{"compound": "orthorhombic TiRu2RhAl2", "space_group": "Cmmm, #65", "system": "uniaxial strain ε = +1.2% along [010]", "method": "AM05", "DOS within ~0.2 eV of EF [states/eV per atom]": 0.426}